According to MS2, NaLi2P (space group Fm-3m) has a calculated smallest direct gap of 3.249 eV.